r2SCAN with HSE06 band edges run on Ba2GeO4 (P21/c, monoclinic), Va_O, site 4e at 0.15 0.18 0.14, in the growth that favours it most (remark: further charges may be stable) finished: formation energy with Fermi level at valence band top (charge +2) = -4.97 eV, formation energy with Fermi level at valence band top (charge +1) = -2.08 eV, formation energy with Fermi level at valence band top (charge 0) = 0.40 eV